Within PBEsol+D3(BJ), Cs2SI2Br4 (space group No. 139) (remark: doubtful) is found to have a m_h* (harmonic average over directions) of 0.987 mₑ.
Within r2SCAN+D3(BJ), P4SeO7 (space group No. 2) (P = 6 GPa) (remark: doubtful) is found to have a m_h* (harmonic average over directions) of 2.697 mₑ.
Within PBEsol, ZrAuGa (space group F-43m) is found to have a m_h* (harmonic average over directions) of 0.269 mₑ, a shear modulus (VRH average) of 52.78 GPa, a Young's modulus (Voigt–Reuss–Hill average) of 139.6 GPa, an elastic stiffness constant C11 of 181.1 GPa and an elastic stiffness constant C12 of 106.1 GPa.
Pb2SnSTe2 (space group No. 139) was studied in r2SCAN, where its m_h* (harmonic average over directions) equals 0.107 mₑ.
Ba3ZnAs2O (space group P4/mmm) (at 2 GPa) was studied in GLLB-SC, where its m_h* (harmonic average over directions) equals 0.352 mₑ.
Within PBEsol+SOC, RbIrTe2 (space group No. 164) (remark: doubtful) is found to have a m_h* (harmonic average over directions) of 0.470 mₑ.
Within PBEsol, wolframite-type GaTaO4 (space group P2/c) (remark: doubtful) is found to have a m_h* (harmonic average over directions) of 2.074 mₑ.
Within vdW-DF2, Ag2ZnCl4 (space group No. 39) (remark: doubtful) is found to have a m_h* (harmonic average over directions) of 2.565 mₑ.
Hf4Pt4TlInSb2 (space group No. 82) was studied in r2SCAN, where its m_h* (harmonic average over directions) equals 0.386 mₑ and its median photon energy hν for optical transitions equals 3.425 eV.
Within optB88-vdW, calcium acetylide (space group No. 2) is found to have a m_h* (harmonic average over directions) of 2.207 mₑ.
Within HSE06, K2AlRhSeS3 (space group No. 8) (2/2 superlattice) is found to have a m_h* (harmonic average over directions) of 0.732 mₑ.
Within PBEsol, potassium thiotellurite (space group No. 9) is found to have a m_h* (harmonic average over directions) of 3.921 mₑ.